Compound; Space group; Functional; Remark; Result
EuY2Te4; P2/m; r²SCAN+rVV10; -; "ω_p 0.51 eV; root-mean-square Fermi velocity 1.75 ×10⁵ m/s; interconnect figure of merit ρλ 508 ×10⁻¹⁶ Ω m²; plasma frequency along the direction where it is lowest 0.21 eV; ω_p,max 0.62 eV; ρλ along the most favorable axis 380 ×10⁻¹⁶ Ω m²"
FeNi2Cu; P4/mmm; r2SCAN; -; copper electric field gradient (V_zz) 0.03 ×10²¹ V/m²
TaCo4Ti5; P4/mmm; MS-PBEl; -; calculated E_gap 0.0 eV
LaCuO2(01-12) with a TiAl3(101) overlayer; -; r²SCAN+rVV10; this method failed a lab check: work of separation; work of interfacial separation 1.92 J m-2